Computed values

MACE-MPA-0 (machine-learned potential) gives NiB (Cmcm) a volume of the unit cell (Z = 4) of 63.52 Å³.
GGA-PBE gives PbSiO3 (Pm-3m) a volume of the unit cell of 53.26 Å³ and a number of atoms in the cell of 5.
vdW-DF-cx gives TaTe5 (Cmcm) a volume of the unit cell (Z = 4) of 714.5 Å³ and a volume per atom of 29.77 Å³.
DFT-LDA gives AlW (Cmmm) a volume of the unit cell (Z = 2) of 59.12 Å³ and a volume per atom of 14.78 Å³.
HSE gives Sb2Se5Sn2 (P-3m1) a volume of the unit cell of 256.1 Å³ and a number of atoms in the cell of 9.
HSE gives ordered AlP0.4Sb0.6 (Imm2) a volume of the unit cell of 508.6 Å³ and a number of atoms in the cell of 20.
GGA-PBEsol gives CrFeAs2 (Pmc21) a volume of the unit cell (8 atoms) of 107.5 Å³.
r2SCAN+rVV10 gives Ba3CsLi3Pt3 (Cmcm) a volume of the unit cell of 5341 Å³ and a number of formula units Z of 16.
GGA-PBE gives CsCl-type CsI a volume of the unit cell (Z = 1) of 103.3 Å³ and a volume per atom of 51.66 Å³.
GGA-PBE predicts that rock-salt CHf (Fm-3m) has a volume of the unit cell (8 atoms) of 101.1 Å³ and a volume per atom of 12.64 Å³.
GGA-PBEsol predicts that Cd2Ti (P6_3/mmc) has a volume of the unit cell (Z = 4) of 232.9 Å³ and a volume per atom of 19.41 Å³.
r²SCAN predicts that Na3O4V (Pmn2_1) has a volume of the unit cell (Z = 2) of 235.0 Å³.
MACE-MPA-0 (machine-learned potential) predicts that AsMgRu (P-62m) has a volume of the unit cell (Z = 3) of 143.0 Å³.
r²SCAN predicts that Cs2NiH4 (I4/mmm) has a volume of the unit cell of 322.8 Å³, a number of formula units Z of 2 and a volume per atom of 23.06 Å³.
HSE12 predicts that AsTaY (I4/mmm) has a volume of the unit cell (Z = 4) of 242.7 Å³ and a volume per atom of 20.22 Å³.
GGA-PBEsol predicts that Mn3Co2RuGe6 (Cmmm) has a volume of the unit cell of 347.1 Å³ and a number of atoms in the cell of 24.